{"formula": "Mg2SO", "sg": "P4/mmm", "xc": "PET-MAD-S 1.6+D3(BJ) (machine-learned potential)", "unit cell volume (Z = 1) [Å³]": 54.51}
{"formula": "GeS2", "sg": "Ibam", "xc": "r2SCAN+rVV10", "unit cell volume [Å³]": 308.9, "number of atoms in the cell": 12, "volume per atom [Å³]": 25.74}
{"formula": "Cu3Pb", "sg": "R-3m", "xc": "EAM (force field)", "unit cell volume (hexagonal axes) [Å³]": 545.5, "number of formula units Z": 9, "volume per atom [Å³]": 15.15}
{"formula": "LaLuO3", "sg": "R-3", "xc": "PBEsol", "unit cell volume (hexagonal axes, 30 atoms) [Å³]": 455.9}
{"formula": "magnesium silicide (Mg2Si)", "sg": "Fm-3m", "xc": "r²SCAN", "unit cell volume (12 atoms) [Å³]": 253.4}
{"formula": "tetragonal bismuth oxychloride", "sg": "P4/nmm", "xc": "r2SCAN+rVV10", "unit cell volume (6 atoms) [Å³]": 111.6}
{"formula": "HgMg4ZnS4Se2", "sg": "Cm", "xc": "PET-OMAD-S (machine-learned potential)", "unit cell volume (Z = 2) [Å³]": 563.5, "volume per atom [Å³]": 23.48}
{"formula": "Ti4ZnInN2", "sg": "P-6m2", "xc": "HSE06", "unit cell volume (Z = 1) [Å³]": 108.6}
{"formula": "PtPdSi", "sg": "F-43m", "xc": "r²SCAN", "unit cell volume [Å³]": 184.6, "number of atoms in the cell": 12}
{"formula": "Sr2ZnS3", "sg": "Pnma", "xc": "r²SCAN", "unit cell volume [Å³]": 567.6, "number of atoms in the cell": 24}
{"formula": "MgNb2RuSe6", "sg": "P2/m", "xc": "r2SCAN+rVV10", "unit cell volume (80 atoms) [Å³]": 1588, "volume per atom [Å³]": 19.85}
{"formula": "NbAu3", "sg": "P63/mmc", "xc": "r²SCAN", "unit cell volume [Å³]": 140.9, "number of formula units Z": 2}
{"formula": "ZrZn2Sn", "sg": "P42/mmc", "xc": "r²SCAN", "unit cell volume [Å³]": 144.8, "number of atoms in the cell": 8}
{"formula": "Zn2Ge2P3As", "sg": "C2", "xc": "PET-OMAD-S (machine-learned potential)", "unit cell volume [Å³]": 325.2, "number of formula units Z": 2}
{"formula": "CsNaLiTaS4", "sg": "I-4", "xc": "LDA", "unit cell volume [Å³]": 410.4, "number of atoms in the cell": 16}
{"formula": "MnZrSe3", "sg": "P21/m", "xc": "r2SCAN+rVV10", "unit cell volume [Å³]": 233.3, "number of atoms in the cell": 10, "volume per atom [Å³]": 23.33}
{"formula": "V6Mo5Mn", "sg": "Immm", "xc": "r²SCAN", "unit cell volume [Å³]": 338.4, "number of atoms in the cell": 24, "volume per atom [Å³]": 14.10}
{"formula": "MgNi2GaH", "sg": "P4/mmm", "xc": "r²SCAN", "unit cell volume [Å³]": 53.55, "number of atoms in the cell": 5}
{"formula": "Rb2NaZnF6", "sg": "Fm-3m", "xc": "PBEsol", "unit cell volume [Å³]": 599.7, "number of atoms in the cell": 40, "volume per atom [Å³]": 14.99}
{"formula": "Ta4Ni2N", "sg": "Fd-3m", "xc": "r²SCAN", "unit cell volume [Å³]": 1536, "number of formula units Z": 16}
{"formula": "Sc8Zr", "sg": "Fmm2", "xc": "r²SCAN", "unit cell volume (36 atoms) [Å³]": 892.4, "volume per atom [Å³]": 24.79}
{"formula": "MgAg2Au", "sg": "P4/mmm", "xc": "r²SCAN", "unit cell volume [Å³]": 69.48, "number of formula units Z": 1, "volume per atom [Å³]": 17.37}
{"formula": "LuMn2Ge2", "sg": "I4/mmm", "xc": "PBEsol", "unit cell volume [Å³]": 156.5, "number of atoms in the cell": 10}
{"formula": "aluminum diboride (AlB2)", "sg": "P6/mmm", "xc": "r²SCAN", "unit cell volume [Å³]": 25.27, "number of formula units Z": 1, "volume per atom [Å³]": 8.422}